| Compound | Symmetry | Theory | Result |
|---|---|---|---|
| NaCd(CO3)2 | C2/c | r²SCAN | conventional cell volume (40 atoms) 488.8 Å³; volume per atom 12.22 Å³ |
| V2MoO8 | P-3m1, no. 164 | r2SCAN+D4 | conventional cell volume (Z = 1) 150.6 Å³; volume per atom 13.69 Å³ |
| Cu2AgTaS2Te2 | P2, no. 3 | LDA | conventional cell volume 187.2 Å³; number of atoms in the cell 8; volume per atom 23.40 Å³ |
| Tl4PbSe3 | I4/mcm, no. 140 | r2SCAN+rVV10 | conventional cell volume (Z = 4) 904.0 Å³ |
| cubic cadmium sulfide | F-43m, no. 216 | MACE-MPA-0 (machine-learned potential) | conventional cell volume (8 atoms) 210.4 Å³ |
| W2IrRu | I4/mmm | HSE06 | conventional cell volume (8 atoms) 117.2 Å³ |
| inverse Heusler Fe2RhGe | - | GGA-PBE | conventional cell volume (16 atoms) 205.9 Å³ |
| Mn3Fe3Ge2 | R-3m, no. 166 | SevenNet-l3i5 (machine-learned potential) | conventional cell volume (hexagonal axes) 284.3 Å³; number of formula units Z 3 |
| double perovskite strontium copper tungstate | - | r²SCAN | conventional cell volume (20 atoms) 249.8 Å³ |
| CsAgO2 | Pmmm | HSE06 | conventional cell volume 79.72 Å³; number of atoms in the cell 4; volume per atom 19.93 Å³ |
| La5Y3As8 | R-3m, no. 166 | r2SCAN+rVV10 | conventional cell volume (hexagonal axes, Z = 3) 1321 Å³ |
| AgAlO2 | Pna21 | r²SCAN | conventional cell volume (Z = 4) 203.7 Å³; volume per atom 12.73 Å³ |
| Be2Sn3Se3S3Cl4 | P-1, no. 2 | r²SCAN | conventional cell volume 1681 Å³; number of formula units Z 4 |
| BaMgSiS4 | P21/m | r²SCAN | conventional cell volume (14 atoms) 333.6 Å³ |
| Y4MnN5 | P3m1, no. 156 | r²SCAN | conventional cell volume (Z = 8) 1114 Å³ |
| Sn2InTaO6 | P4/mmm, no. 123 | PET-OMat-S (machine-learned potential) | conventional cell volume (10 atoms) 140.5 Å³ |
| LaHf2Co2 | I4/mmm, no. 139 | r²SCAN | conventional cell volume 198.4 Å³; number of formula units Z 2; volume per atom 19.84 Å³ |
| Si7C4Ge3 | Imm2, no. 44 | GGA-PBEsol | conventional cell volume 385.8 Å³; number of formula units Z 2 |
| ZnCd2Al2Te6 | P1, no. 1 | SG4 | conventional cell volume (11 atoms) 349.1 Å³ |
| W2CoPtSi2 | R-3m, no. 166 | HSE03 | conventional cell volume (hexagonal axes) 287.1 Å³; number of atoms in the cell 18; volume per atom 15.95 Å³ |
| PbPt(SO4)2 | C2/m | r²SCAN | conventional cell volume (Z = 2) 351.8 Å³; volume per atom 14.66 Å³ |
| MgCd2ZnS4 | P-42m, no. 111 | GGA-PBEsol | conventional cell volume 181.7 Å³; number of formula units Z 1 |
| Zn3SeTe2 | P3m1, no. 156 | GGA-PBEsol | conventional cell volume 313.0 Å³; number of formula units Z 2 |
| PbHgF6 | P-6 | r²SCAN | conventional cell volume 107.6 Å³; number of atoms in the cell 8 |